Simulation summary

## AlW₂Si₃ in P4mm, No. 99
r²SCAN results
unit-cell volume: 82.92 Å³
number of formula units Z: 1
volume per atom: 13.82 Å³

## PdRhBaAs₂ in I4̄m2, No. 119
r²SCAN results
unit-cell volume: 222.3 Å³
number of atoms in the cell: 10

## Ca2AlTaO6 in P21/c
r²SCAN results
unit-cell volume (Z = 2): 221.2 Å³

## Sc₂Sr₃O₆ in I4/mmm, No. 139
GGA-PBEsol results
unit-cell volume: 326.2 Å³
number of formula units Z: 2

## BiSbTe₃ in P2₁/m, No. 11
BLYP+D3 results
unit-cell volume: 377.3 Å³
number of atoms in the cell: 10
volume per atom: 37.73 Å³

## Al₃Cu₃Ag₂ in C2/m, No. 12
PET-OMat-S (machine-learned potential) results
unit-cell volume (16 atoms): 234.5 Å³

## HfYN₂F in Pna2₁, No. 33
r²SCAN results
unit-cell volume: 275.8 Å³
number of atoms in the cell: 20

## SnSbTe in P3m1, No. 156
r²SCAN results
unit-cell volume (3 atoms): 90.27 Å³

## PdFeAs₂Se₂ in P2₁, No. 4
MACE-MPA-0 (machine-learned potential) results
unit-cell volume: 210.4 Å³
number of formula units Z: 2

## ordered In₀.₄Ga₀.₄Al₀.₂P in Cm, No. 8
GGA-PBEsol results
unit-cell volume (20 atoms): 443.0 Å³
volume per atom: 22.15 Å³

## ferroelectric sodium nitrite
GGA-PBEsol results
unit-cell volume (Z = 2): 106.1 Å³

## ordered W₀.₂₅Mo₀.₇₅ in Immm, No. 71
r²SCAN results
unit-cell volume: 125.7 Å³
number of atoms in the cell: 8

## ZrBaP₂ in R3̄m, No. 166
PET-OMAD-S (machine-learned potential) results
unit-cell volume (hexagonal axes, 12 atoms): 289.2 Å³

## RuRh₂Ta in P4/mmm, No. 123
GGA-PBEsol results
unit-cell volume (4 atoms): 56.96 Å³

## NiSi₃ in R3̄m, No. 166
r²SCAN results
unit-cell volume (hexagonal axes): 378.2 Å³
number of formula units Z: 6

## V₂Rb₄O₇ in P3̄m1, No. 164
r²SCAN results
unit-cell volume (Z = 1): 254.5 Å³

## AcLa in P4/mmm, No. 123
MACE-MPA-0 (machine-learned potential) results
unit-cell volume: 82.13 Å³
number of atoms in the cell: 2

## BeCu₂GeSe₄ in I4̄, No. 82
r2SCAN+rVV10 results
unit-cell volume: 320.0 Å³
number of atoms in the cell: 16

## PdZr₂N in Cmcm, No. 63
r²SCAN results
unit-cell volume (Z = 4): 247.4 Å³

## Sr2ZnWO6 in P21/c
HSE results
unit-cell volume (20 atoms): 250.2 Å³
volume per atom: 12.51 Å³

## fcc Ca in Fm-3m
PW91 results
unit-cell volume: 167.1 Å³
number of atoms in the cell: 4

## ordered Hf₂NiAs₀.₂₅P₀.₇₅ in Cm, No. 8
GGA-PBEsol results
unit-cell volume: 512.5 Å³
number of atoms in the cell: 32

## alpha-quartz silica in P3₂21, No. 154
PET-MAD-S 1.6 (machine-learned potential) results
unit-cell volume (Z = 3): 113.8 Å³

## Co₃B₂ in P6₃/mmc, No. 194
r²SCAN results
unit-cell volume (10 atoms): 86.50 Å³